First-principles data

compound	symmetry	method	result
LaFeSi	P4/nmm	r2SCAN	cell volume V 124.0 Å³; number of atoms in the cell 6; volume per atom 20.66 Å³
monoclinic BeMg3SeTe3	Cm, No. 8	r2SCAN	cell volume V 462.8 Å³; number of formula units Z 2